DFT results

Crystal	Space group	Theory	VB split-off energy [eV]	Spin splitting of the valence band [meV]	Coefficient α of the SOC-induced valence-band spin splitting [eV Å]	SOC-induced conduction-band spin splitting [meV]	Spin-splitting parameter α of the conduction band [eV Å]
CaBa2TeO6	Fm-3m	r2SCAN+SOC	0.018	0.00	0.00	0.00	0.00